DFT (r2SCAN) run on CaMgSn (P4/nmm), 119Sn Mössbauer resonance finished: δ(Sn) relative to CaSnO3 or SnO2 = 1.81 mm/s, quadrupole splitting ΔE_Q of Sn = -0.46 mm/s, principal EFG component V_zz at the Sn site = 5.54 ×10²¹ V/m², η_Q(Sn) = 0.00
DFT (r2SCAN) run on Mg4In7Sn (P-1), 119Sn Mössbauer spectrum finished: δ(Sn) relative to CaSnO3 or SnO2 = 2.69 mm/s, quadrupole splitting ΔE_Q of Sn = -0.79 mm/s, principal EFG component V_zz at the Sn site = 9.53 ×10²¹ V/m², η_Q(Sn) = 0.03